Calculated properties

formula & space group & system & functional & remark & grain-interior phonon thermal conductivity parallel to a at 100 nm grain size [W/(m K)] & intragrain lattice thermal conductivity along b for a grain size of 100 nm [W/(m K)] & lattice contribution to the thermal conductivity along c within one grain of size 100 nm [W/(m K)] \\
\hline
La2HfSe5 & Pnma & at 300 K & DFT-r2SCAN & - & 0.82 & 1.4 & 1.1 \\
Ag₂InAlO₄ (silver indium aluminum oxide) & P-3m1 & evaluated at temperature T = 300 K & DFT-r2SCAN & - & 10 & 10 & 8.8 \\
SrAs₂O₆ & P6₃/mcm & evaluated at temperature T = 600 K & DFT-r2SCAN & - & 7.0 & 7.0 & 2.8 \\
Ni3P-type Ta₃Ge & - & evaluated at temperature T = 300 K & DFT-r2SCAN & metallic, and in good metals electrons carry most of the heat; the lattice part leaves out scattering by electrons, so may be too high & 2.5 & 2.5 & 4.8 \\
Sr3V2H2O5 & Immm & at 300 K & DFT-r2SCAN & - & 4.9 & 6.6 & 3.2 \\
GeTe₂O₆ & P2₁/c & evaluated at temperature T = 300 K & DFT-r2SCAN & - & 6.6 & 2.8 & 4.3 \\
ordered Cd₀.₅Zn₀.₅Se & Pmn2₁ & evaluated at temperature T = 300 K & r2SCAN+rVV10 & - & 3.2 & 2.4 & 2.5 \\
SrSnTe2 & R-3m & at 300 K & r2SCAN+rVV10 & - & 1.4 & 1.4 & 1.5 \\
Cu₂WSe₄ (copper tungsten selenide) & I-42m & evaluated at temperature T = 600 K & r2SCAN+rVV10 & - & 2.2 & 2.2 & 0.41 \\
MgFeInO₄ (magnesium iron indium oxide) & Imma & evaluated at temperature T = 300 K & r2SCAN+U & - & 8.6 & 9.5 & 7.6 \\
Y₂ZnTiO₆ (yttrium zinc titanium oxide) & R3 & evaluated at temperature T = 300 K & DFT-r2SCAN & - & 3.7 & 3.7 & 3.1 \\
Ho₃GaS₆ (holmium gallium sulfide) & Cmc2₁ & evaluated at temperature T = 600 K & DFT-r2SCAN & - & 1.3 & 1.1 & 1.4 \\
SmBO₃ & P-1 & evaluated at temperature T = 600 K & DFT-r2SCAN & - & 1.7 & 1.7 & 1.7 \\
ordered Mg₀.₅Zn₀.₅Te & Pmn2₁ & evaluated at temperature T = 300 K & r2SCAN+rVV10 & - & 5.1 & 3.9 & 3.9 \\
La₂HfO₅ (lanthanum hafnium oxide) & Cmcm & evaluated at temperature T = 600 K & DFT-r2SCAN & - & 2.7 & 1.8 & 2.7 \\
Ba₃Fe₂PtO₉ (barium iron platinum oxide) & P6₃mc & evaluated at temperature T = 300 K & r2SCAN+U & - & 2.1 & 2.1 & 2.0 \\